First-principles data

Q: What does r2SCAN give for TaFe₇C (Cmmm, No. 65)?
A: The self-consistent anisotropy field in r2SCAN is 1.7 T, the self-consistent magnetic hardness κ in r2SCAN is 0.69, the self-consistent bound on the energy product in r2SCAN is 655 kJ/m³ and the magnetisation μ0M in r2SCAN is 1.81 T.